DFT results

BaZrO3 (I4/mcm), (001) surface by r2SCAN+rVV10 (remark: from the mean of two faces 1.7 eV apart) => depth of the conduction band minimum below the vacuum level in semilocal DFT 1.13 eV, surface semilocal ionization energy 4.89 eV